With PET-OMat-S (machine-learned potential), we obtain for cubic Sm$_{3}$CoSn (#221) a unit cell volume of 140.7 Å³ and a number of atoms in the cell of 5.
With r2SCAN, we obtain for orthorhombic MgPtZn$_{2}$ (#62) a conventional cell volume (Z = 4) of 269.1 Å³.
Calculations on hexagonal Mg$_{3}$CuAl$_{3}$Ge$_{2}$ (#189) with r2SCAN yield a cell volume (Z = 1) of 155.2 Å³.
With r2SCAN, we obtain for NbNi8Pt3 (P3m1) a unit-cell volume of 145.8 Å³, a number of formula units Z of 1 and a volume per atom of 12.15 Å³.